{"formula": "monoclinic NbTeSe", "sg": "P2_1/m, no. 11", "xc": "r²SCAN+D4", "volume [Å³ per atom]": 25.2}
{"formula": "tetragonal ScMnAsO", "sg": "P4/nmm, no. 129", "case": "under biaxial strain of -0.5% in the (001) plane", "xc": "DFT (PBEsol)", "remark": "without LO-TO splitting", "top optical phonon [cm⁻¹]": 564}
{"formula": "tetragonal AgGaSe2", "sg": "I-42d, no. 122", "case": "temperature: 300", "xc": "Boltzmann equation in PET-MAD, on a structure that the potential relaxed and DFT didn't", "share of the lattice thermal conductivity that is tunnelling between modes at 300 K by the Boltzmann equation in a learned potential [%]": 12.65, "share of the heat-carrying phonons' scattering that is by four-phonon collisions at 300 K by the Boltzmann equation in a learned potential [%]": 27.1, "free path beyond which half of the heat is carried at 300 K by the Boltzmann equation in a learned potential [nm]": 13.8, "lattice thermal conductivity along a at 300 K by the Boltzmann equation in a learned potential [W/(m K)]": 0.99, "lattice thermal conductivity along b at 300 K by the Boltzmann equation in a learned potential [W/(m K)]": 0.99, "lattice thermal conductivity along c at 300 K by the Boltzmann equation in a learned potential [W/(m K)]": 0.85, "lab value": "thermal conductivity 1.1 W/(m K) (single crystal, in the basal plane), thermal conductivity 1 W/(m K) (single crystal, along c)"}
{"formula": "C2/m As2Te3(001) on I41/amd TiO2(112)", "xc": "r²SCAN+rVV10 with HSE06 band edges", "valence offset (film less substrate) [eV]": 3.27, "conduction offset (film less substrate) [eV]": 0.34}
{"formula": "Nb5S4", "sg": "I4/m", "xc": "DFT (r2SCAN)", "shear modulus [GPa]": 66, "Young's modulus [GPa]": 171}
{"formula": "tetragonal CuMnWO6", "sg": "P4_2nm, no. 102", "xc": "r²SCAN + spin-orbit coupling", "orbital moments (spins along c, Cu) [μB]": 0.035, "orbital moments (spins along c, Mn) [μB]": -0.020, "orbital moments (spins along c, W) [μB]": -0.002, "orbital moments (spins along a, Cu) [μB]": 0.056, "orbital moments (spins along a, Mn) [μB]": -0.021, "orbital moments (spins along a, W) [μB]": -0.004}
{"formula": "monoclinic Ag5Al7", "sg": "Pm, no. 6", "case": "Cd substituting for Ag (CdAg) (site 1 of 4), 1 out of 10", "xc": "hybrid DFT (HSE06)", "density of states within about 0.4 eV of the Fermi level [states/eV per atom]": 0.258}
{"formula": "Na2Mn2SnS6", "sg": "C2/m", "xc": "DFT (r2SCAN)", "electron density of states mass [m_e]": 7.9, "effective density of conduction states at 300 K [per cm³]": 5.5e+20, "distance to the next conduction band of its spin [eV]": 0.00, "hole mass [m_e]": 3.9, "hole density of states mass [m_e]": 8.6, "effective density of valence states at 300 K [per cm³]": 6.4e+20}
{"formula": "Au3NbSe4", "sg": "P-43m", "xc": "r²SCAN+rVV10", "energy above hull [meV/atom]": 106, "cohesive energy [eV/atom]": 3.95, "density [g/cm³]": 7.68, "formation energy with spin-orbit coupling [eV/atom]": -0.318}
{"formula": "trigonal YMg2Rh3", "sg": "P-3m1, no. 164", "xc": "DFT (r2SCAN)", "interband ε2 (0.5 eV)": 45, "interband ε2 (0.75 eV)": 50, "interband ε2 (1 eV)": 35, "interband ε2 (1.25 eV)": 23, "interband ε2 (1.5 eV)": 20, "interband ε2 (2 eV)": 16}
{"formula": "Cr5Ge3C", "sg": "P63/mcm", "xc": "DFT (r2SCAN)", "electrons per atom (filled shells, C 2p)": 3.2, "band centre from the Fermi level (filled shells, C 2p) [eV]": -4.55}
{"formula": "monoclinic LuAlNb2O8", "sg": "Cm, no. 8", "xc": "MACE-MPA-0 (machine-learned potential)", "energy of formation [eV per atom]": -3.06}
{"formula": "kieserite-type MgSeO4·H2O", "xc": "PBEsol, with faces that a learned potential relaxed and DFT didn't", "formation energy of a 5 nm particle, from slabs that a learned potential relaxed and DFT didn't [eV per atom]": -1.337}
{"formula": "skutterudite EuRu4Sb12", "xc": "DFT (r2SCAN)", "elastic constant (C11) [GPa]": 194, "elastic constant (C12) [GPa]": 54.9, "elastic constant (C44) [GPa]": 41.2}
{"formula": "orthorhombic Sc2Zn2Ga3", "sg": "Cmcm, no. 63", "xc": "DFT (r2SCAN)", "energy of formation [eV per atom]": -0.51}
{"formula": "C22H18Cl2N2Pd", "sg": "P-1", "xc": "r²SCAN+rVV10 shifted to the HSE06 gap", "refractive index at long wavelengths": 1.83, "electronic permittivity": 3.35, "refractive index at 589 nm": 1.88, "birefringence at long wavelengths": 0.324, "birefringence at 589 nm": 0.366, "Abbe number": 21}
{"formula": "monoclinic MnTi3Se6S2", "sg": "C2/m, no. 12", "xc": "r²SCAN+rVV10", "net moment [μB per atom]": 0.00}
{"formula": "monoclinic Ca3PdGe3", "sg": "C2/m, no. 12", "xc": "r²SCAN+rVV10, for its lowest face", "surface energy [J/m²]": 0.76, "work function [eV]": 2.63}
{"formula": "La3Ru4Ga4", "sg": "I-43m", "xc": "DFT (r2SCAN)", "mean Bader basin volume (La) [Å³]": 23.5, "mean Bader basin volume (Ru) [Å³]": 20.3, "mean Bader basin volume (Ga) [Å³]": 19.1}
{"formula": "monoclinic La2Ru2In", "sg": "C2/c, no. 15", "xc": "DFT (r2SCAN)", "elastic constant (C46) [GPa]": 6.4}
{"formula": "monoclinic RbCuCl3", "sg": "C2/c, no. 15", "xc": "DFT (r2SCAN)", "gap slope with pressure [meV/GPa]": -135, "calculated gap slope with log volume [eV]": 2.06, "calculated least direct gap slope with log volume [eV]": 1.91, "log moment slope with log volume": 0.15, "hydrostatic bulk modulus [GPa]": 15.3}
{"formula": "tetragonal LaAg2Zn2", "sg": "I4/mmm, no. 139", "xc": "DFT (r2SCAN)", "bulk modulus [GPa]": 75}
{"formula": "GaAl2N3", "sg": "Immm", "case": "at 2 GPa", "xc": "DFT (r2SCAN)", "lowest optical phonon at the zone centre (negative if imaginary) [cm⁻¹]": 209.4, "mean lattice thermal conductivity at 300 K [W/(m K)]": 29.05, "mean lattice thermal conductivity at 300 K with a single isotope of each element [W/(m K)]": 29.29}
{"formula": "Ir2ZrGa", "sg": "I4/mmm", "xc": "DFT (r2SCAN)", "permittivity at 633 nm (ε1)": 16, "permittivity at 633 nm (ε2)": 15}